DFT results

Formula	Space group	Theory	Total magnetic moment per formula unit [μB]
Pt12CrTi3	P4/mmm	r²SCAN	3.59